Simulation summary

compound	symmetry	theory	birefringence δ	index of refraction
calcite LuBO3	No. 167	HSE06, of the electrons alone, at long wavelengths	0.075	1.761
CaV3O8	No. 12	HSE06, on the structure from r2SCAN+U, of the electrons alone, at long wavelengths	0.206	2.062